DFT results

Cu2Ni3W in Cm, No. 8 by DFT-r2SCAN → unit-cell volume 1527 Å³, number of atoms in the cell 132
zinc germanium dinitride in P-6m2, No. 187 by PBE+D3(BJ) → unit-cell volume 51.66 Å³, number of atoms in the cell 4, volume per atom 12.92 Å³
AuK3Se2 in R-3c, No. 167 by MACE-MPA-0 (machine-learned potential) → unit-cell volume (hexagonal axes) 1295 Å³, number of atoms in the cell 36
huntite-type yttrium aluminum borate by r²SCAN0 → unit-cell volume (hexagonal axes, Z = 3) 530.4 Å³
sodium manganese(III) oxide in P-1, No. 2 by PET-OMat-S (machine-learned potential) → unit-cell volume (Z = 1) 45.33 Å³
BaMo2O6Sr in P4/mmm, No. 123 by DFT-PBEsol → unit-cell volume (10 atoms) 126.8 Å³
ZrIrCuZn in I-4m2 by r²SCAN+D3(BJ) → unit-cell volume (8 atoms) 120.3 Å³, volume per atom 15.04 Å³
Co2Ni7 in P-31m, No. 162 by OFR2 → unit-cell volume (Z = 1) 93.41 Å³, volume per atom 10.38 Å³
dimanganese trisulfide in R-3c, No. 167 by DFT-PBEsol → unit-cell volume (hexagonal axes) 432.5 Å³, number of formula units Z 6
AgCu3Te4Zr in P-43m, No. 215 by DFT-r2SCAN → unit-cell volume 242.6 Å³, number of atoms in the cell 9
AgBa2O5Ta in Cmcm, No. 63 by DFT-r2SCAN → unit-cell volume 623.9 Å³, number of atoms in the cell 36
AsCdTe3 in C2/m, No. 12 by PBE+D3(BJ) → unit-cell volume 616.4 Å³, number of atoms in the cell 20